Computed values

formula  symmetry  theory  result
TiNbMo2  P4/mmm  r²SCAN  absolute value of the nuclear quadrupole coupling constant of niobium 8.94 MHz; frequency of the uppermost Nb NQR line 1.49 MHz; electric field gradient (EFG) V$_{zz}$ at molybdenum nuclei -1.55 ×10²¹ V/m²; η$_{Q}$(Mo) 0.60; absolute value of the nuclear quadrupole coupling constant of molybdenum 0.827 MHz; frequency of the uppermost Mo NQR line 0.234 MHz
CuScSnSe$_{3}$  C2/m  r²SCAN  absolute value of the nuclear quadrupole coupling constant of scandium 5.50 MHz; frequency of the uppermost Sc NQR line 1.15 MHz; electric field gradient (EFG) V$_{zz}$ at tin nuclei 6.50 ×10²¹ V/m²; η$_{Q}$(Sn) 0.38